DFT results

Q: What does r2SCAN+U give for PbInPuCl6 (space group P-31c, no. 163)?
A: The energy above the ground-state hull is 43 meV atom⁻¹ and the D_calc is 4.17 g/cm^3.

Task: estimate the PET-MAD-S 1.6 (machine-learned potential) result for LiCuAl2Se4 (space group I-4, no. 82).
Answer: E_form -1.01 eV atom⁻¹

Task: estimate the r2SCAN meta-GGA result for Mg2Ga2Sn (space group P4/mbm, no. 127).
Answer: Ga 4s contribution to N(EF) in states per eV per Ga atom 0.098, Ga 4p contribution to N(EF) in states per eV per Ga atom 0.38, Sn 5s contribution to N(EF) in states per eV per Sn atom 0.081 and Sn 5p contribution to N(EF) in states per eV per Sn atom 0.43

Task: estimate the r2SCAN meta-GGA result for TiVIrAl (space group F-43m, no. 216).
Answer: average vanadium spin moment with its induced spin polarisation included 2.99 μ_B

Task: estimate the r2SCAN+rVV10 result for the (100) Ca2PrZn surface (space group I4/mmm, no. 139).
Answer: E_surf 0.79 J/m2

Q: What does HSE06+SOC give for the AlAs1−xSbx (x = 0.5625)–GaP1−xSbx (x = 0.75) heterointerface, strained to InP (001)?
A: The CBO (GaP0.25Sb0.75 − AlAs0.4375Sb0.5625) is -0.077 eV, the VBO (AlAs0.4375Sb0.5625 − GaP0.25Sb0.75) is -0.544 eV, the calculated bandgap of AlAs0.4375Sb0.5625 is 1.480 eV and the calculated bandgap of GaP0.25Sb0.75 is 0.858 eV.

Task: estimate the rev-vdW-DF2 result for C2H3AuClN (space group P21/m).
Answer: median photon energy hν for optical transitions 7.707 eV

Q: What does r2SCAN meta-GGA give for HfTaC (space group Pnma, no. 62)?
A: The G is 132 GPa and the modulus of elasticity is 329 GPa.

Q: What does r2SCAN+SOC give for VAl (space group P2_1/m, no. 11)?
A: The V orbital magnetic moment (spin quantization axis along b) is -0.015 μ_B.

Q: What does r2SCAN+rVV10 with HSE06 band edges give for the tetragonal ZrH2 (112)/orthorhombic BaMgF4 (010) interface (remark: this method failed a lab check: a barrier's change between two metals on one substrate)?
A: The Ec − EF at the interface is 1.32 eV and the EF − Ev at the interface is 8.15 eV.

Task: estimate the DFT-LDA result for a sheet of ordered In0.25Ga0.75Te0.5Se0.5 (space group Cm, no. 8) (2 layers) (remark: doubtful).
Answer: E_vac − E_VBM 5.53 eV

Task: estimate the G0W0 from r2SCAN result for CaNb2O4 (space group Pbcm, no. 57).
Answer: calculated QP gap at the G0W0 level 2.09 eV